DFT results

Task: estimate the r2SCAN+rVV10 with HSE06 band edges result for monolayer ZrSe3 on Pb(110) (remark: the sheet didn't stay whole; this method failed a lab check: a barrier's change between two contacts, against spectra).
Answer: electron injection barrier 0.387 eV and hole injection barrier 0.837 eV

Task: estimate the r2SCAN+rVV10 result for monoclinic Ba₄BiAsCl₂ (P2/m).
Answer: enthalpy of formation -1.9 eV atom⁻¹

Task: estimate the r2SCAN meta-GGA result for tetragonal MgPd₅In₄ (P4/mmm).
Answer: palladium 4d occupation number per atom 9.4, DOS-weighted average of E − EF over occupied Pd 4d states -3.30 eV, indium 5s occupation number per atom 1.0, DOS-weighted average of E − EF over occupied In 5s states -6.73 eV, indium 5p occupation number per atom 2.1 and DOS-weighted average of E − EF over occupied In 5p states -3.85 eV

Q: What does r2SCAN+rVV10 give for amorphous Sn80Hf20 oxide (remark: a learned potential made the glass)?
A: The dielectric constant (electronic part) is 4.27 and the ε(0) is 15.1.

Q: What does r2SCAN with HSE06 band edges give for a missing Bi atom in Aurivillius-phase SrBi₂Ta₂O₉ (Cmc2₁) (in the growth that favours it most) (remark: further charges may be stable)?
A: The formation energy in the +2 charge state with the Fermi level at the valence band maximum is 1.82 eV, the formation energy in the +1 charge state with the Fermi level at the valence band maximum is 2.94 eV, the formation energy in the 0 charge state with the Fermi level at the valence band maximum is 4.62 eV, the formation energy in the -1 charge state with the Fermi level at the valence band maximum is 6.43 eV and the formation energy in the -3 charge state with the Fermi level at the valence band maximum is 8.52 eV.

Q: What does r2SCAN with HSE06 band edges give for an O self-interstitial in cubic Zn₄P₆ON₁₂ (I4̄3m) (in equilibrium with the phases into which the crystal would decompose)?
A: The ΔHf (EF = E_VBM + Eg/2) is 3.84 eV.

Q: What does r2SCAN+rVV10 shifted to the HSE06 gap give for triclinic C₁₂H₁₄ClNO₂S (P1̄)?
A: The n (λ = 589 nm, E at 45° to b) is 1.55, the principal refractive index at 589 nm (52° from a) is 1.82 and the principal refractive index at 589 nm (39° from a) is 2.05.

Task: estimate the PET-OMAD-S+D3(BJ) (machine-learned potential) result for rhombohedral ordered Zr₀.₇₅Ti₀.₂₅S₂ (R3̄m) (at 8 GPa).
Answer: lowest ω_opt(Γ) (< 0 if imaginary) 51.49 cm^-1

Q: What does r2SCAN meta-GGA give for elpasolite Cs₂NaInF₆?
A: The 11 component of the elastic stiffness tensor in Voigt notation is 66.3 GPa, the 12 component of the elastic stiffness tensor in Voigt notation is 27.8 GPa and the 44 component of the elastic stiffness tensor in Voigt notation is 23.9 GPa.

Q: What does HSE06 hybrid DFT give for a missing N atom adjacent to an Al substitutional on Si in orthorhombic Si₂N₂O (Cmc2₁) (remark: Al_Si–v_N(+2) can rearrange into a lower defect; Al_Si–v_N can rearrange into a lower defect; v_N(+3) can rearrange into a lower defect; v_N can rearrange into a lower defect)?
A: The complex binding energy (energy cost of separating the pair) for Al_{Si}[−] + v_{N}[3+] → (Al_{Si}–v_{N})[2+] is 2.83 eV.

Q: What does r2SCAN+rVV10 give for Be2(BO3)(OH)·H2O (P1)?
A: The exfoliation energy E_exf with the layer frozen at its bulk geometry is 185.5 meV/Å^2, the repeat distance per layer in the bulk is 5.24 Å and the shortest distance between atoms in adjacent layers is 1.57 Å.

Task: estimate the r2SCAN meta-GGA result for monoclinic Ca₂La₂NiO₆(O₂) (P2₁/c).
Answer: net magnetic moment μ 0.0 μB/atom

Q: What does HSE06 with spin–orbit coupling give for the In₀.₆₈₇₅Al₀.₃₁₂₅As–In₀.₉₃₇₅Ga₀.₀₆₂₅As₀.₄₃₇₅P₀.₅₆₂₅ heterointerface on a (001) InP substrate?
A: The Ec(In₀.₉₃₇₅Ga₀.₀₆₂₅As₀.₄₃₇₅P₀.₅₆₂₅) - Ec(In₀.₆₈₇₅Al₀.₃₁₂₅As) is -0.160 eV, the Ev(In₀.₆₈₇₅Al₀.₃₁₂₅As) - Ev(In₀.₉₃₇₅Ga₀.₀₆₂₅As₀.₄₃₇₅P₀.₅₆₂₅) is 0.078 eV, the calculated bandgap of In₀.₆₈₇₅Al₀.₃₁₂₅As is 1.003 eV and the calculated bandgap of In₀.₉₃₇₅Ga₀.₀₆₂₅As₀.₄₃₇₅P₀.₅₆₂₅ is 0.921 eV.

Task: estimate the r2SCAN meta-GGA result for a dilute P solute in Ni2Ge (Pnma) (remark: it replaces Ge).
Answer: solution enthalpy at the solid solubility limit 0.61 eV and ΔV on adding the solute -2.0 Å³ per solute atom

Task: estimate the HSE06+D3(BJ) result for rhombohedral PtZr₂S₃Se₃ (R3).
Answer: threshold energy for strong absorption (10 per micrometer) 1.926 eV, optical reflectance for 589 nm light 43.32 %, optical constant n at 589 nm 4.450, k at 589 nm 1.303, optical constant n at 193 nm 1.925 and k at 193 nm 1.806

Task: estimate the r2SCAN meta-GGA result for orthorhombic La₃Pd₄Al₄ (Immm).
Answer: energy width ΔE of the hyperbolic window 0.00 eV and mean imaginary dielectric constant ε₂ due to interband transitions at wavelengths of 800 to 2500 nm 36